Simulation summary

Ga4SnSb2Te (space group Fmm2), Fmm2 order
functional: r2SCAN+SOC
remark: doubtful: it includes the strain energy of another functional's geometry
relative energy E_rel (reference: I4̄2m ordering): 14.96 meV per atom